Calculated properties

| compound | symmetry | method | result |
|---|---|---|---|
| Nb3P2 | P4/mbm, No. 127 | PBEsol+DMFT | electronic specific heat coefficient 9.180 mJ/(mol K²) |
| HfTi2S6 | P-31m, No. 162 | r2SCAN+rVV10 | S_vib(50 K) 23.4 J/(mol K); S_vib(100 K) 71.1 J/(mol K); S_vib(200 K) 171.0 J/(mol K); S_vib(298 K) 246.6 J/(mol K); S_vib(600 K) 394.2 J/(mol K); S_vib(1000 K) 506.7 J/(mol K) |
| Cu2VTe3 | C2/m | DFT-r2SCAN | energy above the convex hull 35 meV per atom; cohesion energy 3.52 eV/atom; density of states at the Fermi energy 0.29 per eV per atom; band-structure Sommerfeld coefficient γ_band 4.14 mJ/(mol K²); ρ_calc 6.70 g/cm³; ΔE_f with SOC -0.301 eV/atom |
| Pt3Ni5 | P4/mmm | PBEsol+DMFT | electronic specific heat coefficient 70.312 mJ/(mol K²) |